| Crystal | Symmetry | Theory | Result |
|---|---|---|---|
| YTiAl4 | F-43m | r2SCAN | volume of the conventional unit cell (24 atoms) 436.1 Å³ |
| Al2Ga2P3As | P3m1 | PBEsol | volume of the conventional unit cell 167.1 Å³; number of formula units Z 1 |
| 4H-Cu | - | r2SCAN | volume of the conventional unit cell 45.76 Å³; number of atoms in the cell 4 |
| CdPbGeO4 | Pmc21 | HSE06 | volume of the conventional unit cell 195.2 Å³; number of formula units Z 2 |
| gamma-CuI | F4̄3m, #216 | r2SCAN+D3(BJ) | volume of the conventional unit cell (8 atoms) 213.5 Å³ |
| Ge2 In1 Sb1 Te5 | Cm, #8 | PET-OMat-S (machine-learned potential) | volume of the conventional unit cell 598.5 Å³; number of formula units Z 2 |
| Na1 Pd2 Sb1 | Fm3̄m, #225 | r2SCAN | volume of the conventional unit cell (16 atoms) 277.6 Å³; volume per atom 17.35 Å³ |
| Be4 Ir1 Tl1 | F4̄3m, #216 | PBEsol | volume of the conventional unit cell 263.4 Å³; number of formula units Z 4 |
| SiO2 | P-3m1 | r2SCAN+D3(BJ) | volume of the conventional unit cell (3 atoms) 28.03 Å³; volume per atom 9.342 Å³ |
| Ru2 Ti1 | Fd3̄m, #227 | r2SCAN | volume of the conventional unit cell (Z = 8) 362.5 Å³ |
| Co1 Ga4 Mn3 | P4/mmm, #123 | PET-OMat-S (machine-learned potential) | volume of the conventional unit cell (8 atoms) 104.9 Å³ |
| Ag1 Rh1 S2 | R3m, #160 | r2SCAN+D4 | volume of the conventional unit cell (hexagonal axes, 12 atoms) 214.9 Å³ |